Simulation summary

CrTiSe3 [P21/m, monoclinic]
functional: DFT (r2SCAN)
Cr atomic magnetic moment μ(Cr): 3.06 Bohr magnetons
Ti atomic magnetic moment μ(Ti): 0.69 Bohr magnetons